| crystal | space group | theory | result |
|---|---|---|---|
| orthorhombic BaAu2GeS4 | I222, #23 | DFT (r2SCAN) | unit cell volume (Z = 2) 407.0 Å³; volume per atom 25.44 Å³ |
| tetragonal Mg2Ni | I4/mcm, #140 | DFT (PBE) | unit cell volume (Z = 4) 207.0 Å³; volume per atom 17.25 Å³ |
| cubic TaTiW2 | Fm-3m, #225 | hybrid DFT (HSE06) | unit cell volume 261.0 Å³; number of formula units Z 4 |
| orthorhombic ScInN2 | Pmmn, #59 | DFT (PBE) | unit cell volume 97.86 Å³; number of formula units Z 2 |